First-principles data

At the HSE06 level, antifluorite Li2Se in Fm-3m shows a magnetic moment of 0.00 μB/formula unit.